{"compound": "CsLiReCl6 (cesium lithium rhenium chloride)", "space_group": "P312, No. 149", "method": "r2SCAN+rVV10", "unit cell volume (Z = 1) [Å³]": 270.9, "volume per atom [Å³]": 30.10}